DFT results

Task: estimate the DFT (PBEsol) result for cubic germanium monotelluride (Fm-3m).
Answer: unit cell volume 205.5 Å³, number of atoms in the cell 8 and volume per atom 25.69 Å³

Q: What does DFT (r2SCAN) give for orthorhombic TiBBi (Cmmm)?
A: The unit cell volume (12 atoms) is 227.0 Å³ and the volume per atom is 18.92 Å³.

Q: What does DFT (PBEsol) give for rhombohedral Sn4NiRu (R-3m)?
A: The unit cell volume (hexagonal axes) is 366.1 Å³ and the number of formula units Z is 3.

Q: What does r2SCAN-L give for TaB (Cmcm)?
A: The unit cell volume is 90.33 Å³ and the number of atoms in the cell is 8.

Task: estimate the PBE0 result for cubic trilithium hexafluoroaluminate (Fm-3m).
Answer: unit cell volume (40 atoms) 409.2 Å³

Q: What does DFT (r2SCAN) give for orthorhombic MnAcO3 (Imma)?
A: The unit cell volume (Z = 4) is 249.8 Å³.

Q: What does BEEF-vdW give for NaLuTe2 (P-3m1)?
A: The unit cell volume is 126.6 Å³, the number of atoms in the cell is 4 and the volume per atom is 31.66 Å³.

Task: estimate the DFT (r2SCAN) result for Y2SiSe (I41/amd).
Answer: unit cell volume (16 atoms) 395.4 Å³